Calculated properties

Calculations on PtGe (space group P213) with PBEsol yield a unit cell volume of 128.5 Å³ and a number of formula units Z of 4. Calculations on GeNiPtSi (space group Pmn21) with PBE yield a unit cell volume of 117.4 Å³ and a number of formula units Z of 2. With PBEsol, we obtain for lanthanum aluminum sulfide (LaAlS3) (space group I-4m2) a unit cell volume of 253.9 Å³ and a number of atoms in the cell of 10. With LDA, we obtain for Br2CaClNa (space group Cmcm) a unit cell volume (Z = 4) of 516.7 Å³. With PBEsol, we obtain for intermetallic YbPt5 (space group P6/mmm) a cell volume of 105.4 Å³ and a number of atoms in the cell of 6. Calculations on ScGaN2 (space group C2/m) with PBEsol yield a volume of the unit cell of 82.12 Å³ and a number of formula units Z of 2. With r2SCAN, we obtain for intermetallic Cu2AgSn (space group Fm-3m) a unit-cell volume of 250.6 Å³ and a number of atoms in the cell of 16. Calculations on C3Si5 (space group R3m) with PBEsol yield a unit cell volume (hexagonal axes, 24 atoms) of 293.0 Å³. Calculations on Fe3RhSb8 (space group P2/m) with r2SCAN yield a unit cell volume (12 atoms) of 256.6 Å³ and a volume per atom of 21.38 Å³. With r2SCAN, we obtain for Sr2MgZrO5 (space group Ima2) a volume of the conventional unit cell of 531.0 Å³ and a number of atoms in the cell of 36. Calculations on rhombohedral BaO3Ti with PBEsol+U yield a volume of the unit cell (hexagonal axes) of 190.1 Å³ and a number of formula units Z of 3. With PBEsol, we obtain for AlAsN2 (space group P3m1) a cell volume V of 108.7 Å³, a number of formula units Z of 2 and a volume per atom of 13.58 Å³. Calculations on B3Ca4LaO10 (space group Cm) with BEEF-vdW yield a cell volume of 481.7 Å³ and a number of formula units Z of 2. Calculations on magnesium aluminum boride (MgAl2B6) (space group P6/mmm) with AM05 yield a cell volume V (9 atoms) of 77.78 Å³. Calculations on mercury platinum chloride (HgPtCl6) (space group R3) with r²SCAN+rVV10 yield a volume of the unit cell (hexagonal axes) of 600.0 Å³ and a number of atoms in the cell of 24. Calculations on gallium aluminum phosphide (GaAl2P3) (space group I-4m2) with PET-OMat-S (machine-learned potential) yield a conventional cell volume (12 atoms) of 250.6 Å³. Calculations on CN3Nb2Ti2 (space group I4/mmm) with PBEsol yield a unit cell volume (16 atoms) of 161.2 Å³. Calculations on GaPSZn (space group R3m) with r²SCAN+rVV10 yield a cell volume (hexagonal axes) of 237.4 Å³ and a number of atoms in the cell of 12. With r2SCAN, we obtain for lithium silver strontium fluoride (Li4Ag3SrF12) (space group Im-3) a volume of the conventional unit cell (40 atoms) of 441.2 Å³. Calculations on CrFe4 (space group C2/m) with MEAM (force field) yield a volume of the conventional unit cell of 117.9 Å³ and a number of formula units Z of 2. With r2SCAN, we obtain for SrMnO2 (space group Pmmn) a unit-cell volume (Z = 2) of 112.5 Å³. With r2SCAN, we obtain for WOsIr (space group Pnma) a volume of the conventional unit cell of 175.4 Å³ and a number of atoms in the cell of 12. Calculations on Ga3AlP3As (space group R3m) with HISS+SOC yield a volume of the unit cell (hexagonal axes) of 495.5 Å³, a number of formula units Z of 3 and a volume per atom of 20.65 Å³. Calculations on TiMnRhSn (space group F-43m) with r2SCAN yield a unit cell volume (Z = 4) of 235.2 Å³. With MACE-MPA-0 (machine-learned potential), we obtain for BaCuRuAs2 (space group I-4m2) a conventional cell volume (10 atoms) of 215.1 Å³. With r2SCAN, we obtain for O12PdRuS3 (space group P-1) a cell volume V of 446.1 Å³ and a number of atoms in the cell of 34. With r2SCAN, we obtain for Mg5Zn2Se3Te4 (space group R3m) a conventional cell volume (hexagonal axes, 42 atoms) of 1218 Å³. With r²SCAN+U, we obtain for cobalt scandium fluoride (Co2Sc3F15) (space group P2/m) a volume of the conventional unit cell of 318.6 Å³ and a number of atoms in the cell of 20. With PBEsol, we obtain for YScIn2N4 (space group I-4m2) a cell volume (16 atoms) of 203.7 Å³. Calculations on Cr4Ga17Ge4 (space group I4/m) with r2SCAN yield a cell volume V (Z = 2) of 866.0 Å³. Calculations on Al2Ga2S5Se (space group C2) with HSE06 yield a conventional cell volume of 362.4 Å³ and a number of formula units Z of 2. With rev-vdW-DF2, we obtain for N (space group P63/mmc) (remark: doubtful: two programs disagree under rev-vdW-DF2) a cell volume of 90.24 Å³ and a number of atoms in the cell of 4.